Computed values

r2SCAN with spin–orbit coupling run on C18H16N4O2S [P1] finished: valence-band spin splitting = 0.00 meV, conduction-band spin splitting = 1 meV
r2SCAN with spin–orbit coupling run on SbSeS5 [P1, triclinic] finished: intrinsic thermopower at 900 K with a scattering rate proportional to the density of states = -939 μV/K
r²SCAN run on Co2B [I4/mcm, tetragonal] finished: F_vib(50 K) = 59 meV atom⁻¹, F_vib(100 K) = 58 meV atom⁻¹, F_vib(200 K) = 49 meV atom⁻¹, F_vib(298 K) = 33 meV atom⁻¹, F_vib(600 K) = -55 meV atom⁻¹, F_vib(1000 K) = -228 meV atom⁻¹
r2SCAN+rVV10 run on C11H11N3O2 [P-1, triclinic] finished: electron density-of-states effective mass = 6.1 m_0, Nc at 300 K = 3.8e+20 cm^-3, energy difference between the first and second conduction bands = 0.30 eV, hole mass = 3.3 m_0, valence-band density-of-states effective mass = 3.8 m_0, 300 K effective density of valence-band states NV = 1.9e+20 cm^-3